Calculated properties

With r2SCAN+rVV10 with independent particles and G0W0's gap, where absorption reaches 1 per μm, we obtain for thorium tritelluride (P2₁/m) (remark: by direct transitions alone, 0.16 eV above the indirect gap) an optical absorption edge taken at α = 1 μm⁻¹ of 1.44 eV.